First-principles data

We ran DFT-HSE06 on AgTeF$_6$ in No. 225 and found that its cell volume is 665.6 Å³ and its number of formula units Z is 4.
We ran DFT-r2SCAN on LaIrGe$_3$ in No. 107 and found that its unit cell volume (Z = 2) is 200.0 Å³ and its volume per atom is 20.00 Å³.
We ran optPBE-vdW on La2PdCuGe2 in P-6m2 and found that its volume of the conventional unit cell is 138.4 Å³ and its number of atoms in the cell is 6.
When TiSnO$_3$ in No. 87 is calculated with DFT-HSE06, the unit cell volume (Z = 8) is 582.4 Å³.
We ran AM05 on fluorite-type PtSn$_2$ and found that its unit cell volume is 267.8 Å³ and its number of atoms in the cell is 12.
We ran DFT-r2SCAN on Nb$_5$Mn$_4$Rh in No. 123 and found that its unit cell volume is 145.5 Å³ and its number of formula units Z is 1.
When Hf2MoPd in Cmmm is calculated with DFT-r2SCAN, the cell volume V is 144.5 Å³ and the number of formula units Z is 2.
When rock-salt KBr is calculated with SevenNet-0+D3(BJ) (machine-learned potential), the unit-cell volume is 281.1 Å³ and the number of atoms in the cell is 8.
We ran DFT-r2SCAN on TlBaAcCuO5 in P21 and found that its unit cell volume (18 atoms) is 277.2 Å³.
We ran HISS on V$_2$CPb in No. 194 and found that its unit cell volume (8 atoms) is 112.1 Å³.
We ran DFT-r2SCAN on Gd$_2$GaSn in No. 38 and found that its conventional cell volume is 211.2 Å³, its number of atoms in the cell is 8 and its volume per atom is 26.40 Å³.
When LaY$_3$P$_4$ in No. 221 is calculated with DFT-PBEsol, the cell volume V is 185.7 Å³ and the number of atoms in the cell is 8.
We ran HSEsol on La2BrCl2 in P-3m1 and found that its volume of the conventional unit cell (Z = 2) is 331.8 Å³.
We ran DFT-PBEsol on MnO in No. 131 (remark: not the ground state) and found that its conventional cell volume (4 atoms) is 43.43 Å³.
When LiGaTe$_2$ in No. 33 is calculated with r²SCAN+rVV10, the cell volume is 473.3 Å³, the number of atoms in the cell is 16 and the volume per atom is 29.58 Å³.
We ran r²SCAN+rVV10 on CsPr$_2$Ag$_3$Te$_5$ in No. 63 and found that its unit cell volume is 1417 Å³ and its number of formula units Z is 4.
We ran DFT (LDA) on GaAl$_2$NSb$_2$ in No. 8 and found that its volume of the unit cell is 245.6 Å³ and its number of formula units Z is 2.
When Li$_2$Ti$_4$O$_9$ in No. 165 is calculated with r²SCANh, the cell volume V is 298.8 Å³, the number of formula units Z is 2 and the volume per atom is 9.960 Å³.
We ran DFT-r2SCAN on Ac$_2$BiTe in No. 166 and found that its unit cell volume (hexagonal axes) is 473.3 Å³, its number of formula units Z is 3 and its volume per atom is 39.44 Å³.
We ran r²SCAN0 on Sb$_2$S$_5$ in No. 15 and found that its unit cell volume is 697.7 Å³ and its number of formula units Z is 4.
We ran r²SCAN0 on Mg$_2$Hf$_3$O$_8$ in No. 212 and found that its cell volume (52 atoms) is 658.3 Å³.
When Gd$_7$AlV$_8$O$_{32}$ in No. 42 is calculated with DFT-HSE06, the unit cell volume (Z = 4) is 2556 Å³.
When Pb$_4$CdTeS$_4$ in No. 71 is calculated with MACE-MPA-0 (machine-learned potential), the conventional cell volume is 550.7 Å³ and the number of atoms in the cell is 20.
We ran MACE-MPA-0 (machine-learned potential) on Zr$_4$Al in No. 87 and found that its unit-cell volume (Z = 2) is 213.2 Å³.
When C15 CaAl2 in Fd-3m is calculated with DFT-PBE, the unit-cell volume (Z = 8) is 516.9 Å³.
When SnGeSiO$_6$ in No. 149 is calculated with MACE-MPA-0 (machine-learned potential), the cell volume is 89.53 Å³ and the number of formula units Z is 1.
We ran PBE+U on Na6VO5 in Cmcm and found that its unit cell volume is 622.1 Å³, its number of formula units Z is 4 and its volume per atom is 12.96 Å³.
When YGaCO in No. 186 is calculated with DFT-r2SCAN, the unit cell volume (8 atoms) is 109.6 Å³.
We ran DFT-r2SCAN on MnFe2Cd in P4/mmm and found that its volume of the unit cell is 58.74 Å³, its number of formula units Z is 1 and its volume per atom is 14.68 Å³.
We ran DFT-PBE on NbWMo$_6$ in No. 47 and found that its unit cell volume (8 atoms) is 128.7 Å³.
When Ba$_2$BiO$_4$ in No. 139 is calculated with DFT-r2SCAN, the conventional cell volume (14 atoms) is 256.9 Å³.
When TaV$_2$C$_2$ in No. 71 is calculated with SevenNet-l3i5 (machine-learned potential), the cell volume is 114.8 Å³ and the number of atoms in the cell is 10.